Computed values

## LaIrSi3 in No. 107, biaxially strained by +2% in the (001) plane
GGA-PBE results
theoretical bandgap: 0.00 eV
experiment: unstrained LaIrSi3 (I4mm): band gap = 0 eV (a metal, no gap)

## LiThRuSn in No. 216
r²SCAN results
theoretical bandgap: 0.00 eV

## SnSi6C7 in No. 160
HSE results
theoretical bandgap: 1.61 eV

## AgIn3Te5 in No. 1
HSE results
theoretical bandgap: 1.29 eV
experiment: AgIn3Te5 (sphalerite, F-43m): band gap = 1.1 eV